Calculated properties

Be2SnSiAs4 (I-4) was studied in r²SCAN, where its unit cell volume equals 329.0 Å³ and its number of atoms in the cell equals 16.